Computed values

Formula; Symmetry; Method; Result
UMn4B4; Immm; DFT (r2SCAN); "unit cell volume (18 atoms) 183.1 Å³; volume per atom 10.17 Å³"
CdInS2Cl; P3m1; vdW-DF-cx; unit cell volume (Z = 1) 113.8 Å³
ordered CuSbSe0.75S0.25Te; Pm, monoclinic; rev-vdW-DF2; "unit-cell volume 409.3 Å³; number of atoms in the cell 16"
Ti3VMo; P21/m, monoclinic; DFT (r2SCAN); conventional cell volume (Z = 2) 161.9 Å³